First-principles data

Within r²SCAN, trigonal N6 Si2 Ti3 [P3̄m1, #164] is found to have a net magnetic moment μ of 0.00 μB/atom.
trigonal Am1 Cr1 O6 Te1 [P3̄1c, #163] was studied in r2SCAN+U, where its V/N equals 13.0 Å³/atom.